DFT results

According to MACE-MPA-0+D3(BJ) (machine-learned potential), a two-dimensional structure of Sb₄AsTe₄Br (Cm, no. 8) (1-layer slab) has a cleaving energy of 0.43 J/m².

At the r2SCAN+D3(BJ) level, a two-dimensional structure of Na₂H₆SnO₆ (R3̄, no. 148) (2L) (remark: doubtful: it includes the strain energy of another functional's geometry) shows a cleaving energy of 0.61 J/m².

At the LDA level, a two-dimensional structure of alpha-TiCl₃ (R3̄, no. 148) (1-layer slab) shows a cleaving energy of 0.25 J/m².

At the LDA level, a two-dimensional structure of SbGaSe₂Te (R3m, no. 160) (1-layer slab) (remark: doubtful: it includes the strain energy of another functional's geometry) shows a cleaving energy of 0.31 J/m².

At the PBE+D3(BJ) level, a sheet of MoAsI (R3m) (1 layer) shows a cleaving energy of 1.01 J/m².

According to PBE+D3(BJ), a sheet of TaMoSe4 (Cm) (1 layer) has a cleaving energy of 0.62 J/m².

According to PBE+D3(BJ), a sheet of SnSSe (P3m1) (3 layers) has a cleaving energy of 0.35 J/m².

At the PBE+D3 level, a sheet of Bi2S3 (R-3m) (1 layer) shows a cleaving energy of 0.36 J/m².

At the PBE+D3(BJ) level, a sheet of HfSeS (P3m1) (4 layers) shows a cleaving energy of 0.42 J/m².

At the PET-OMAD-S+D3(BJ) (machine-learned potential) level, a two-dimensional structure of BiSbS₃ (P2₁/m, no. 11) (1-layer slab) shows a cleaving energy of 0.56 J/m².

At the PET-OMat-S+D3(BJ) (machine-learned potential) level, a two-dimensional structure of α-PtO₂ (P3̄m1, no. 164) (2L) shows a cleaving energy of 0.48 J/m².

At the PBE+D3(BJ) level, a two-dimensional structure of SnCuO₂ (P4mm, no. 99) (1-layer slab) shows a cleaving energy of 0.36 J/m².

At the LDA level, a two-dimensional structure of BP (Fmm2, no. 42) (2L) shows a cleaving energy of 0.14 J/m².

At the rVV10 level, a two-dimensional structure of ordered Ge₀.₅Si₀.₅CrSe₃ (R3, no. 146) (2L) shows a cleaving energy of 0.39 J/m².

According to WC, a two-dimensional structure of TaS₂ (R3̄m, no. 166) (2L) (remark: doubtful: it includes the strain energy of another functional's geometry) has a cleaving energy of 0.15 J/m².

According to PBE+D3(BJ), a two-dimensional structure of ordered WS₁.₅Se₀.₅ (C2/m, no. 12) (2L) has a cleaving energy of 0.58 J/m².